Calculated properties

With DFT (LDA), we obtain for GaAlN2 (R3m) a directional harmonic mean hole mass ⟨1/mh*⟩⁻¹ of 0.502 mₑ.
Calculations on ScCuSb2 (P4/nmm) with r²SCAN+rVV10 yield a V/N of 20.7 Å³/atom.